With r2SCAN+rVV10, we obtain for an In2Se3-tet/arsenene heterobilayer an interfacial binding energy (Eb) of 11.80 meV/Å^2, an interfacial distance of 3.616 Å and an interface dipole of 0.004 eV.
Calculations on a BiOCl/MoSe2 heterobilayer with r2SCAN+rVV10 yield an interfacial binding energy (Eb) of 13.8 meV/Å^2, an interfacial distance of 3.41 Å and an interface dipole of -0.0403 eV.